DFT results

Calculations on 1T-LiVS2 with r2SCAN yield a mean atoms-in-molecules (AIM) basin volume for Li of 3.5 Å3, a mean atoms-in-molecules (AIM) basin volume for V of 9.5 Å3 and a mean atoms-in-molecules (AIM) basin volume for S of 25.0 Å3. Calculations on monoclinic Li3SbO4 (P2/c, no. 13) with r2SCAN yield an elastic constant C46 of -25.7 GPa. With TASK, we obtain for Ag2InGaO4 (C2/m) a calculated Eg^dir − Eg (TASK) of 0.44 eV. Calculations on monoclinic Sr2CuZn2 (C2/m, no. 12) with r2SCAN yield an absorption cross section per unit volume of a small sphere in water from 400 to 700 nm of 36 μm²/μm³ and an absorption cross section per unit volume of a small sphere in water from 700 to 1350 nm of 5.0 μm²/μm³.